Calculated properties

Q: What does DFT (r2SCAN) give for SrLaAl [Cmcm]?
A: The shear modulus μ is 16.2 GPa, the Young's modulus is 39.4 GPa, the Poisson's coefficient ν is 0.22, the volumetric mass density is 3.61 g/cm3, the bulk modulus −V(∂P/∂V) is 22.2 GPa and the elastic anisotropy (universal index) is 0.55.

Q: What does DFT (r2SCAN) give for Sr2ScGaO5 [Cmc21]?
A: The shear modulus μ is 48.0 GPa, the Young's modulus is 122 GPa, the Poisson's coefficient ν is 0.27, the volumetric mass density is 5.01 g/cm3, the bulk modulus −V(∂P/∂V) is 83.0 GPa and the elastic anisotropy (universal index) is 2.3.

Task: estimate the r2SCAN+U result for BiMnO4 [I41/amd].
Answer: shear modulus μ 37.7 GPa, Young's modulus 102 GPa, Poisson's coefficient ν 0.35, volumetric mass density 6.49 g/cm3, bulk modulus −V(∂P/∂V) 110 GPa and elastic anisotropy (universal index) 4.3

Task: estimate the DFT (r2SCAN) result for YPdTl [P-62m].
Answer: shear modulus μ 29.0 GPa, Young's modulus 78.8 GPa, Poisson's coefficient ν 0.36, volumetric mass density 9.99 g/cm3, bulk modulus −V(∂P/∂V) 91.0 GPa and elastic anisotropy (universal index) 0.28

Q: What does DFT (r2SCAN) give for EuNi5 [P6/mmm]?
A: The shear modulus μ is 66.2 GPa, the Young's modulus is 172 GPa, the Poisson's coefficient ν is 0.30, the volumetric mass density is 9.02 g/cm3, the bulk modulus −V(∂P/∂V) is 141 GPa and the elastic anisotropy (universal index) is 0.25.
Experimentally, EuNi5 (P6/mmm) has a density of 8.96 g/cm³ (CaCu5 type, X-ray density from lattice constants).

Q: What does DFT (r2SCAN) give for ZrCu7Al5 [Imm2]?
A: The shear modulus μ is 86 GPa and the Young's modulus is 214 GPa.

Q: What does r2SCAN+U give for ZnCoGeO4 [P4122]?
A: The shear modulus μ is 78.3 GPa, the Young's modulus is 206 GPa, the Poisson's coefficient ν is 0.32, the volumetric mass density is 5.96 g/cm3, the bulk modulus −V(∂P/∂V) is 186 GPa and the elastic anisotropy (universal index) is 0.59.

Task: estimate the DFT (r2SCAN) result for SrIr2In9 [P6/mmm].
Answer: shear modulus μ 31.2 GPa, Young's modulus 81.3 GPa, Poisson's coefficient ν 0.30, volumetric mass density 8.51 g/cm3, bulk modulus −V(∂P/∂V) 66.6 GPa and elastic anisotropy (universal index) 0.26

Q: What does r2SCAN+rVV10 give for TaW3 [Fm-3m]?
A: The shear modulus μ is 132 GPa and the Young's modulus is 345 GPa.

Task: estimate the DFT (r2SCAN) result for LaAlGe2 [P-3m1].
Answer: shear modulus μ 28.4 GPa, Young's modulus 75.2 GPa, Poisson's coefficient ν 0.32, volumetric mass density 5.60 g/cm3, bulk modulus −V(∂P/∂V) 71.2 GPa and elastic anisotropy (universal index) 2.3

Q: What does DFT (r2SCAN) give for TiZnIn2 [P4/mmm]?
A: The shear modulus μ is 54.3 GPa, the Young's modulus is 137 GPa, the Poisson's coefficient ν is 0.26, the volumetric mass density is 7.68 g/cm3, the bulk modulus −V(∂P/∂V) is 94.2 GPa and the elastic anisotropy (universal index) is 0.01.

Q: What does DFT (r2SCAN) give for Ba5Au2Zn [I4/mcm]?
A: The shear modulus μ is 5.8 GPa, the Young's modulus is 15.8 GPa, the Poisson's coefficient ν is 0.37, the volumetric mass density is 5.98 g/cm3, the bulk modulus −V(∂P/∂V) is 20.0 GPa and the elastic anisotropy (universal index) is 0.14.

Task: estimate the r2SCAN+U result for CrVO3 [R-3].
Answer: shear modulus μ 109 GPa, Young's modulus 281 GPa, Poisson's coefficient ν 0.30, volumetric mass density 5.05 g/cm3, bulk modulus −V(∂P/∂V) 229 GPa and elastic anisotropy (universal index) 0.08

Task: estimate the DFT (r2SCAN) result for SrMgSn(PO4)2 [P-1].
Answer: shear modulus μ 23.0 GPa, Young's modulus 56.7 GPa, Poisson's coefficient ν 0.23, volumetric mass density 3.67 g/cm3, bulk modulus −V(∂P/∂V) 28.5 GPa and elastic anisotropy (universal index) 2.1

Q: What does DFT (r2SCAN) give for Ba2MnZn2As2O2 [I4/mmm]?
A: The shear modulus μ is 43.4 GPa, the Young's modulus is 107 GPa, the Poisson's coefficient ν is 0.24, the volumetric mass density is 6.13 g/cm3, the bulk modulus −V(∂P/∂V) is 64.0 GPa and the elastic anisotropy (universal index) is 0.46.

Task: estimate the DFT (r2SCAN) result for Nb3Al2C [P4132].
Answer: shear modulus μ 123 GPa and Young's modulus 307 GPa

Task: estimate the r2SCAN+U result for orthorhombic perovskite CaCoO3.
Answer: shear modulus μ 62.9 GPa, Young's modulus 162 GPa, Poisson's coefficient ν 0.28, volumetric mass density 4.53 g/cm3, bulk modulus −V(∂P/∂V) 118 GPa and elastic anisotropy (universal index) 0.50

Q: What does DFT (r2SCAN) give for BaMgInGe2 [I-4m2]?
A: The shear modulus μ is 26.0 GPa, the Young's modulus is 66.0 GPa, the Poisson's coefficient ν is 0.27, the volumetric mass density is 5.47 g/cm3, the bulk modulus −V(∂P/∂V) is 47.7 GPa and the elastic anisotropy (universal index) is 0.36.

Task: estimate the DFT (r2SCAN) result for CoIrGe4 [P4/mmm].
Answer: shear modulus μ 34.8 GPa, Young's modulus 96.6 GPa, Poisson's coefficient ν 0.39, volumetric mass density 9.41 g/cm3, bulk modulus −V(∂P/∂V) 146 GPa and elastic anisotropy (universal index) 0.10

Q: What does DFT (r2SCAN) give for Au5SnGe [P4/mmm]?
A: The shear modulus μ is 9.5 GPa, the Young's modulus is 27.7 GPa, the Poisson's coefficient ν is 0.46, the volumetric mass density is 14.5 g/cm3, the bulk modulus −V(∂P/∂V) is 106 GPa and the elastic anisotropy (universal index) is 3.7.

Q: What does r2SCAN+rVV10 give for Nb2PdSe6 [C2/m]?
A: The shear modulus μ is 22 GPa and the Young's modulus is 56 GPa.

Q: What does DFT (r2SCAN) give for NbAgZn2 [P4/mmm]?
A: The shear modulus μ is 53.4 GPa, the Young's modulus is 141 GPa, the Poisson's coefficient ν is 0.32, the volumetric mass density is 8.77 g/cm3, the bulk modulus −V(∂P/∂V) is 130 GPa and the elastic anisotropy (universal index) is 1.4.

Task: estimate the r2SCAN+rVV10 result for C16H12N2O6Zn [P-1].
Answer: shear modulus μ 5.3 GPa, Young's modulus 14.5 GPa, Poisson's coefficient ν 0.39, volumetric mass density 1.74 g/cm3, bulk modulus −V(∂P/∂V) 19.5 GPa and elastic anisotropy (universal index) 3.6

Q: What does r2SCAN+rVV10 give for C4H5LiO2 [C2/c]?
A: The shear modulus μ is 9.7 GPa, the Young's modulus is 24.4 GPa, the Poisson's coefficient ν is 0.26, the volumetric mass density is 1.40 g/cm3, the bulk modulus −V(∂P/∂V) is 15.5 GPa and the elastic anisotropy (universal index) is 1.7.